Simulation summary

| crystal | space group | system | theory | remark | mixing energy [meV/atom] | interaction parameter [eV per shared site] | density [g/cm³] | volume above Vegard's law [%] |
|---|---|---|---|---|---|---|---|---|
| ZnTe0.756Se0.244 | F-43m | random alloy | r2SCAN+rVV10 | - | 13.5 | 0.147 | 5.65 | -0.1 |
| NbP0.5V0.5O5 | Pnma, No. 62 | configurationally random alloy | r2SCAN | - | 6.5 | 0.181 | 3.34 | -2.4 |
| ZrO1.75S0.25 | P21/c | random alloy | r2SCAN | The cell didn't keep the structure that is given, since its atoms moved up to 1.0 Å from their sites, so its values are those of a distorted form | 127.5 | 1.749 | 5.45 | 1.4 |
| MgSi0.5Ge0.5As2 | I-42d, No. 122 | configurationally random alloy | r2SCAN | - | 0.6 | 0.010 | 3.88 | 0.0 |